formula	symmetry	case	theory	result
CaNiRuO6	C2	at 300 K	r²SCAN+U	frequency at 50% cumulative lattice thermal conductivity for 100 nm grains 81 cm-1; frequency at 90% cumulative lattice thermal conductivity for 100 nm grains 189 cm-1
LaYTe3	Cmcm	calculated at 300 K	r²SCAN+rVV10	frequency at 50% cumulative lattice thermal conductivity for 100 nm grains 63 cm-1; frequency at 90% cumulative lattice thermal conductivity for 100 nm grains 142 cm-1
CoTi2O2(PO4)2	P21/c	calculated at 600 K	r²SCAN+U	frequency at 50% cumulative lattice thermal conductivity for 100 nm grains 84 cm-1; frequency at 90% cumulative lattice thermal conductivity for 100 nm grains 599 cm-1
MgO (magnesia)	P63mc	calculated at 600 K	r2SCAN	frequency at 50% cumulative lattice thermal conductivity for 100 nm grains 213 cm-1; frequency at 90% cumulative lattice thermal conductivity for 100 nm grains 403 cm-1
CaCr2Se4	P2/m	calculated at 300 K	r2SCAN	frequency at 50% cumulative lattice thermal conductivity for 100 nm grains 85 cm-1; frequency at 90% cumulative lattice thermal conductivity for 100 nm grains 169 cm-1
NdBi2O4Cl	P4/mmm	calculated at 300 K	r2SCAN	frequency at 50% cumulative lattice thermal conductivity for 100 nm grains 71 cm-1; frequency at 90% cumulative lattice thermal conductivity for 100 nm grains 321 cm-1
BaV3O8	P-1	calculated at 600 K	r²SCAN+U	frequency at 50% cumulative lattice thermal conductivity for 100 nm grains 62 cm-1; frequency at 90% cumulative lattice thermal conductivity for 100 nm grains 428 cm-1
K2Mg(H2P2O7)2·2H2O	P-1	calculated at 300 K	r2SCAN	frequency at 50% cumulative lattice thermal conductivity for 100 nm grains 46 cm-1
NiPtF6	P-31c	calculated at 300 K	r²SCAN+U	frequency at 50% cumulative lattice thermal conductivity for 100 nm grains 70 cm-1; frequency at 90% cumulative lattice thermal conductivity for 100 nm grains 185 cm-1
Y3CuGeS7	P63	calculated at 600 K	r2SCAN	frequency at 50% cumulative lattice thermal conductivity for 100 nm grains 45 cm-1; frequency at 90% cumulative lattice thermal conductivity for 100 nm grains 103 cm-1
beta-CeZnPO	-	calculated at 600 K	r2SCAN	frequency at 50% cumulative lattice thermal conductivity for 100 nm grains 71 cm-1; frequency at 90% cumulative lattice thermal conductivity for 100 nm grains 129 cm-1
GdYV2O8	I-4m2	at 300 K	r2SCAN	frequency at 50% cumulative lattice thermal conductivity for 100 nm grains 78 cm-1; frequency at 90% cumulative lattice thermal conductivity for 100 nm grains 277 cm-1
Sm4O4Se3	Amm2	calculated at 300 K	r2SCAN	frequency at 50% cumulative lattice thermal conductivity for 100 nm grains 71 cm-1; frequency at 90% cumulative lattice thermal conductivity for 100 nm grains 353 cm-1
stranskiite (CuZn2(AsO4)2)	-	calculated at 300 K	r2SCAN	frequency at 50% cumulative lattice thermal conductivity for 100 nm grains 73 cm-1; frequency at 90% cumulative lattice thermal conductivity for 100 nm grains 195 cm-1
La(CN2)Cl	P21/m	at 600 K	r2SCAN	frequency at 50% cumulative lattice thermal conductivity for 100 nm grains 71 cm-1; frequency at 90% cumulative lattice thermal conductivity for 100 nm grains 179 cm-1
Dy3CuSnSe7	P63	calculated at 300 K	r2SCAN	frequency at 50% cumulative lattice thermal conductivity for 100 nm grains 33 cm-1; frequency at 90% cumulative lattice thermal conductivity for 100 nm grains 98 cm-1